Ni3Ga2Te2 (R-3m) by r²SCAN -> calculated E_gap 0.00 eV
F₆KLiV (C2) by HSE -> calculated E_gap 3.41 eV
Co₃O₈Sr₃ (Cm) by HSE -> calculated E_gap 0.86 eV
CeO₁₆Zr₇ (P1) by HSE -> calculated E_gap 3.86 eV
Ca₂MnO₆Ta (P2₁/m) by HSE -> calculated E_gap 2.45 eV
CuF₆La (R3̄) by HSE -> calculated E_gap 3.75 eV
Mn₂MoO₆ (P4₂/mnm) by HSE -> calculated E_gap 0.00 eV
Mg4PdBi, (001) film, about 10 Å thick (on the ordered crystal's own axes) by HISS+SOC -> calculated E_gap 0.00 eV
Ba₅SSe₃SrTe₂ (Cm) by GGA-PBEsol -> calculated E_gap 1.54 eV
Sr7Ca3 (P-1), (100) surface, 11.1 Å film by HSE -> calculated E_gap 0.00 eV
Bi₂PSeSr₆ (P2₁/c) by r2SCAN+rVV10 -> calculated E_gap 0.00 eV
Sn3(PO4)2 (P21/c) by HSE -> calculated E_gap 4.35 eV
LaNaOSe (P4/nmm) by r²SCAN -> calculated E_gap 3.39 eV
PdSe (P42/mbc), on the r2SCAN structure by LC-ωPBE -> calculated E_gap 5.16 eV [expt.: PdSe (B34, P42/m): band gap 0.2 eV (polycrystal, thermal gap, n-type)]
Ir₅V₄W (P4/mmm) by GGA-PBEsol -> calculated E_gap 0.00 eV
F₆RaRu (R3̄m) by HSE -> calculated E_gap 2.43 eV